First-principles data

Q: What does r2SCAN+rVV10 give for a-Ti0.62Hf0.24Lu0.14O1.93 (remark: a learned potential made the glass)?
A: The average BEC of Hf is 5.29 e, the average BEC of Lu is 4.03 e, the average BEC of O is -2.57 e and the average BEC of Ti is 5.05 e.

Q: What does r2SCAN+rVV10 give for a-Ta0.91Hf0.09O2.45 (remark: a learned potential made the glass)?
A: The average BEC of Hf is 5.31 e, the average BEC of O is -2.48 e and the average BEC of Ta is 6.14 e.

Task: estimate the r2SCAN+rVV10 result for a-Te0.72Ge0.2Se0.08 (remark: a learned potential made the glass).
Answer: average BEC of Ge 2.23 e, average BEC of Se -1.81 e and average BEC of Te -0.41 e

Q: What does r2SCAN+rVV10 give for amorphous hafnium zirconium magnesium oxynitride (Zr/(Hf+Zr+Mg) = 0.11, Mg/(Hf+Zr+Mg) = 0.09, N/(N+O) = 0.35) (remark: a learned potential made the glass)?
A: The average BEC of Hf is 4.87 e, the average BEC of Mg is 2.25 e, the average BEC of N is -3.25 e, the average BEC of O is -2.64 e and the average BEC of Zr is 4.96 e.

Task: estimate the r2SCAN+rVV10 result for amorphous Y81Al19 oxide (remark: a learned potential made the glass).
Answer: average BEC of Al 2.66 e, average BEC of O -2.32 e and average BEC of Y 3.67 e

Task: estimate the r2SCAN+rVV10 result for a-Si0.58Mg0.42O1.58 (remark: a learned potential made the glass).
Answer: average BEC of Mg 2.03 e, average BEC of O -1.68 e and average BEC of Si 3.11 e

Task: estimate the r2SCAN+rVV10 result for a-Sn0.66Zn0.29Si0.05O1.71 (remark: a learned potential made the glass).
Answer: average BEC of O -2.03 e, average BEC of Si 3.32 e, average BEC of Sn 4.02 e and average BEC of Zn 2.24 e

Task: estimate the r2SCAN+rVV10 result for a-S0.81Te0.14Ge0.05 (remark: a learned potential made the glass).
Answer: average BEC of Ge 2.72 e, average BEC of S -0.38 e and average BEC of Te 1.32 e

Q: What does r2SCAN+rVV10 give for amorphous silicon-nitrogen-hydrogen (54 at.% Si, 25 at.% N and 21 at.% H, mass density 2.555 g cm⁻³) (remark: a learned potential made the glass)?
A: The average BEC of H is -0.50 e, the average BEC of N is -3.05 e and the average BEC of Si is 1.61 e.

Q: What does r2SCAN+rVV10 give for amorphous silicon magnesium oxynitride (Mg/(Si+Mg) = 0.15, N/(N+O) = 0.5) (remark: a learned potential made the glass)?
A: The average BEC of Mg is 2.11 e, the average BEC of N is -2.21 e, the average BEC of O is -1.88 e and the average BEC of Si is 3.19 e.

Q: What does r2SCAN+rVV10 give for a-Al0.53La0.47O1.5 (remark: a learned potential made the glass)?
A: The average BEC of Al is 2.65 e, the average BEC of La is 3.96 e and the average BEC of O is -2.18 e.

Q: What does r2SCAN+rVV10 give for a-Al0.71Hf0.29O1.65 (remark: a learned potential made the glass)?
A: The average BEC of Al is 2.88 e, the average BEC of Hf is 4.60 e and the average BEC of O is -2.06 e.

Task: estimate the r2SCAN+rVV10 result for amorphous Zr69Nb21Ge5Te5 oxide (remark: a learned potential made the glass).
Answer: average BEC of Ge 3.90 e, average BEC of Nb 5.82 e, average BEC of O -2.52 e, average BEC of Te 4.52 e and average BEC of Zr 5.28 e